Calculated properties

| formula | symmetry | method | result |
|---|---|---|---|
| orthorhombic VKO3 | #57 | PBE | unit cell volume (20 atoms) 336.2 Å³; volume per atom 16.81 Å³ |
| tetragonal WTa | #141 | EAM (force field) | unit cell volume (Z = 8) 268.3 Å³ |
| cubic USi3 | #221 | vdW-DF3-opt2 | conventional cell volume (4 atoms) 64.96 Å³ |
| orthorhombic GeSi3O8 | #65 | r2SCAN+rVV10 | conventional cell volume 194.7 Å³; number of formula units Z 2 |